DFT results

Calculations on CuZn2(PO4)2 (P-1, no. 2) with r2SCAN meta-GGA yield a vibrational free energy at 50 K of 86 meV/atom, a vibrational free energy at 100 K of 85 meV/atom, a vibrational free energy at 200 K of 77 meV/atom, a vibrational free energy at 298 K of 62 meV/atom, a vibrational free energy at 600 K of -14 meV/atom and a vibrational free energy at 1000 K of -168 meV/atom.
Calculations on Pt3In7 (Im-3m, no. 229) with r2SCAN meta-GGA yield a vibrational free energy at 50 K of 19 meV/atom, a vibrational free energy at 100 K of 12 meV/atom, a vibrational free energy at 200 K of -16 meV/atom, a vibrational free energy at 298 K of -56 meV/atom, a vibrational free energy at 600 K of -224 meV/atom and a vibrational free energy at 1000 K of -505 meV/atom.
With r2SCAN+rVV10, we obtain for C4H14Al2N2O10P2 (P21/c) a vibrational free energy at 50 K of 200 meV/atom, a vibrational free energy at 100 K of 199 meV/atom, a vibrational free energy at 200 K of 195 meV/atom, a vibrational free energy at 298 K of 187 meV/atom, a vibrational free energy at 600 K of 143 meV/atom and a vibrational free energy at 1000 K of 47 meV/atom.
Calculations on Ba(ClO3)2·H2O (C2/c, no. 15) with r2SCAN meta-GGA yield a vibrational free energy at 50 K of 112 meV/atom, a vibrational free energy at 100 K of 109 meV/atom, a vibrational free energy at 200 K of 96 meV/atom, a vibrational free energy at 298 K of 77 meV/atom, a vibrational free energy at 600 K of -14 meV/atom and a vibrational free energy at 1000 K of -185 meV/atom.
With r2SCAN meta-GGA, we obtain for KNbS2 (P63/mmc) a vibrational free energy at 50 K of 43 meV/atom, a vibrational free energy at 100 K of 41 meV/atom, a vibrational free energy at 200 K of 28 meV/atom, a vibrational free energy at 298 K of 5 meV/atom, a vibrational free energy at 600 K of -105 meV/atom and a vibrational free energy at 1000 K of -309 meV/atom.
Calculations on strontium zinc oxysulfide (SrZnOS) (P63mc, no. 186) with r2SCAN meta-GGA yield a vibrational free energy at 50 K of 42 meV/atom, a vibrational free energy at 100 K of 39 meV/atom, a vibrational free energy at 200 K of 23 meV/atom, a vibrational free energy at 298 K of -2 meV/atom, a vibrational free energy at 600 K of -121 meV/atom and a vibrational free energy at 1000 K of -336 meV/atom.
With r2SCAN+rVV10, we obtain for AgPSe3 (C2/m, no. 12) a vibrational free energy at 50 K of 29 meV/atom, a vibrational free energy at 100 K of 22 meV/atom, a vibrational free energy at 200 K of -4 meV/atom, a vibrational free energy at 298 K of -41 meV/atom, a vibrational free energy at 600 K of -195 meV/atom and a vibrational free energy at 1000 K of -459 meV/atom.
With r2SCAN+U, we obtain for CrRhGeO6 (P42nm, no. 102) a vibrational free energy at 50 K of 80 meV/atom, a vibrational free energy at 100 K of 79 meV/atom, a vibrational free energy at 200 K of 74 meV/atom, a vibrational free energy at 298 K of 63 meV/atom, a vibrational free energy at 600 K of -5 meV/atom and a vibrational free energy at 1000 K of -148 meV/atom.
With r2SCAN+rVV10, we obtain for MgSnBi2 (I-42d, no. 122) a vibrational free energy at 50 K of 20 meV/atom, a vibrational free energy at 100 K of 11 meV/atom, a vibrational free energy at 200 K of -20 meV/atom, a vibrational free energy at 298 K of -63 meV/atom, a vibrational free energy at 600 K of -237 meV/atom and a vibrational free energy at 1000 K of -529 meV/atom.
Calculations on MgZnPdF6 (P-31c, no. 163) with r2SCAN meta-GGA yield a vibrational free energy at 50 K of 51 meV/atom, a vibrational free energy at 100 K of 49 meV/atom, a vibrational free energy at 200 K of 38 meV/atom, a vibrational free energy at 298 K of 19 meV/atom, a vibrational free energy at 600 K of -81 meV/atom and a vibrational free energy at 1000 K of -271 meV/atom.
Calculations on X1-neodymium monosilicate with r2SCAN meta-GGA yield a vibrational free energy at 50 K of 73 meV/atom, a vibrational free energy at 100 K of 71 meV/atom, a vibrational free energy at 200 K of 61 meV/atom, a vibrational free energy at 298 K of 45 meV/atom, a vibrational free energy at 600 K of -41 meV/atom and a vibrational free energy at 1000 K of -210 meV/atom.
Calculations on Mg2Ge3O8 (C2/m) with r2SCAN meta-GGA yield a vibrational free energy at 50 K of 79 meV/atom, a vibrational free energy at 100 K of 79 meV/atom, a vibrational free energy at 200 K of 73 meV/atom, a vibrational free energy at 298 K of 62 meV/atom, a vibrational free energy at 600 K of -7 meV/atom and a vibrational free energy at 1000 K of -151 meV/atom.
Calculations on CuHg2GaTe4 (I-42m, no. 121) with r2SCAN+rVV10 yield a vibrational free energy at 50 K of 18 meV/atom, a vibrational free energy at 100 K of 9 meV/atom, a vibrational free energy at 200 K of -22 meV/atom, a vibrational free energy at 298 K of -65 meV/atom, a vibrational free energy at 600 K of -242 meV/atom and a vibrational free energy at 1000 K of -536 meV/atom.
With r2SCAN+U, we obtain for orthorhombic perovskite lanthanum chromite a vibrational free energy at 50 K of 63 meV/atom, a vibrational free energy at 100 K of 62 meV/atom, a vibrational free energy at 200 K of 52 meV/atom, a vibrational free energy at 298 K of 36 meV/atom, a vibrational free energy at 600 K of -52 meV/atom and a vibrational free energy at 1000 K of -225 meV/atom.
With r2SCAN meta-GGA, we obtain for alpha-cristobalite aluminum phosphate a vibrational free energy at 50 K of 102 meV/atom, a vibrational free energy at 100 K of 100 meV/atom, a vibrational free energy at 200 K of 93 meV/atom, a vibrational free energy at 298 K of 80 meV/atom, a vibrational free energy at 600 K of 10 meV/atom and a vibrational free energy at 1000 K of -132 meV/atom.
Calculations on spinel CdCr2S4 (Fd-3m) with r2SCAN meta-GGA yield a vibrational free energy at 50 K of 44 meV/atom, a vibrational free energy at 100 K of 42 meV/atom, a vibrational free energy at 200 K of 29 meV/atom, a vibrational free energy at 298 K of 7 meV/atom, a vibrational free energy at 600 K of -103 meV/atom and a vibrational free energy at 1000 K of -306 meV/atom.
With r2SCAN+rVV10, we obtain for magnesium hexafluoroantimonate (MgSb2F12) (P-1, no. 2) a vibrational free energy at 50 K of 59 meV/atom, a vibrational free energy at 100 K of 57 meV/atom, a vibrational free energy at 200 K of 45 meV/atom, a vibrational free energy at 298 K of 25 meV/atom, a vibrational free energy at 600 K of -73 meV/atom and a vibrational free energy at 1000 K of -259 meV/atom.
Calculations on Sr2CaP2 (Cmc21) with r2SCAN+rVV10 yield a vibrational free energy at 50 K of 30 meV/atom, a vibrational free energy at 100 K of 26 meV/atom, a vibrational free energy at 200 K of 5 meV/atom, a vibrational free energy at 298 K of -26 meV/atom, a vibrational free energy at 600 K of -164 meV/atom and a vibrational free energy at 1000 K of -406 meV/atom.
With r2SCAN+rVV10, we obtain for BaGa2Te2S2 (Cccm, no. 66) a vibrational free energy at 50 K of 27 meV/atom, a vibrational free energy at 100 K of 21 meV/atom, a vibrational free energy at 200 K of -3 meV/atom, a vibrational free energy at 298 K of -37 meV/atom, a vibrational free energy at 600 K of -188 meV/atom and a vibrational free energy at 1000 K of -446 meV/atom.
With r2SCAN meta-GGA, we obtain for ordered Ga0.2Al0.8P (Imm2, no. 44) a vibrational free energy at 50 K of 55 meV/atom, a vibrational free energy at 100 K of 54 meV/atom, a vibrational free energy at 200 K of 44 meV/atom, a vibrational free energy at 298 K of 26 meV/atom, a vibrational free energy at 600 K of -68 meV/atom and a vibrational free energy at 1000 K of -249 meV/atom.
With r2SCAN+U, we obtain for AgMo3O6(PO4)2 (P21/m, no. 11) a vibrational free energy at 50 K of 83 meV/atom, a vibrational free energy at 100 K of 81 meV/atom, a vibrational free energy at 200 K of 71 meV/atom, a vibrational free energy at 298 K of 54 meV/atom, a vibrational free energy at 600 K of -30 meV/atom and a vibrational free energy at 1000 K of -193 meV/atom.
Calculations on CsLa2CuTeS3 (Cmcm, no. 63) with r2SCAN+rVV10 yield a vibrational free energy at 50 K of 25 meV/atom, a vibrational free energy at 100 K of 19 meV/atom, a vibrational free energy at 200 K of -6 meV/atom, a vibrational free energy at 298 K of -41 meV/atom, a vibrational free energy at 600 K of -195 meV/atom and a vibrational free energy at 1000 K of -457 meV/atom.
Calculations on KNaEuNbO5 (P4/nmm) with r2SCAN meta-GGA yield a vibrational free energy at 50 K of 57 meV/atom, a vibrational free energy at 100 K of 55 meV/atom, a vibrational free energy at 200 K of 42 meV/atom, a vibrational free energy at 298 K of 22 meV/atom, a vibrational free energy at 600 K of -79 meV/atom and a vibrational free energy at 1000 K of -268 meV/atom.
With r2SCAN+U, we obtain for FeOF (Pmn21) a vibrational free energy at 50 K of 62 meV/atom, a vibrational free energy at 100 K of 61 meV/atom, a vibrational free energy at 200 K of 52 meV/atom, a vibrational free energy at 298 K of 36 meV/atom, a vibrational free energy at 600 K of -52 meV/atom and a vibrational free energy at 1000 K of -224 meV/atom.